Q: What does DFT (r2SCAN) give for Hf2IrCu intermetallic (P4/mmm)?
A: The Hf–Cu nearest-neighbor distance is 2.81 angstrom and the Hf–Ir nearest-neighbor distance is 2.81 angstrom.

Q: What does r2SCAN+rVV10 give for barium titanium sulfide (Ba3TiS5) (I4/mcm)?
A: The E above hull is 0.0 meV/atom, the cohesive energy of the solid is 5.22 eV/atom and the theoretical density is 4.19 g/cm³.